| compound | space group | theory | result |
|---|---|---|---|
| La3Ag2 | I4/mmm | r2SCAN | elastic constant (C11) 63.8 GPa; elastic constant (C12) 29.1 GPa; elastic constant (C13) 28.6 GPa; elastic constant (C33) 53.8 GPa; elastic constant (C44) 24.6 GPa; elastic constant (C66) 20.2 GPa |
| KH2PO3S | Cm | r2SCAN | elastic constant (C46) -1.9 GPa |
| SrY7 | Fm-3m | r2SCAN | elastic constant (C11) 50.2 GPa; elastic constant (C12) 26.0 GPa; elastic constant (C44) 32.8 GPa |
| La2RuIr3Ge4 | P-4m2 | r2SCAN | elastic constant (C11) 226 GPa; elastic constant (C12) 128 GPa; elastic constant (C13) 122 GPa; elastic constant (C33) 227 GPa; elastic constant (C44) 56.2 GPa; elastic constant (C66) 39.8 GPa |
| C7H2AgI3O2 | P21/c | r2SCAN+rVV10 | elastic constant (C44) 15.6 GPa; elastic constant (C55) 8.9 GPa; elastic constant (C66) 11.5 GPa; elastic constant (C15) -4.5 GPa; elastic constant (C25) 2.4 GPa; elastic constant (C35) -9.0 GPa |
| Eu4Sb2O | I4/mmm | r2SCAN+rVV10 | elastic constant (C11) 109 GPa; elastic constant (C12) 23.8 GPa; elastic constant (C13) 25.8 GPa; elastic constant (C33) 93.9 GPa; elastic constant (C44) 24.5 GPa; elastic constant (C66) 38.0 GPa |
| ZnCoO(PO4) | P-1 | r2SCAN+U | elastic constant (C45) 5.0 GPa; elastic constant (C46) 6.8 GPa; elastic constant (C56) 10.5 GPa |
| Sr2AgZn2 | C2/m | r2SCAN | elastic constant (C46) 1.3 GPa |